Computed values

Task: estimate the r²SCAN with HSE06 band edges result for the F(O) defect in tetragonal Sc₂TeO₆ (P4₂/mnm) (Wyckoff position 4f (0.29, 0.29, 0)).
Answer: ε(+/-) − E_v 2.88 eV and E_c − ε(+/-) 1.46 eV

Task: estimate the r²SCAN+SOC result for W4Ag (I4/m).
Answer: atomic volume 16.2 Å³/atom

Q: What does r²SCAN+U give for monoclinic MoP₂O₇ (P2₁/c)?
A: The magnetization M is 0.20 μB/atom.

Task: estimate the r²SCAN with HSE06 band edges result for O vacancy in Sc(TeO3)F (Pnna) (site 8e at 0.06 0.55 0.59).
Answer: ε(2+/0) − E_v 2.22 eV, E_c − ε(2+/0) 2.37 eV, ε(0/2-) − E_v 3.25 eV and E_c − ε(0/2-) 1.35 eV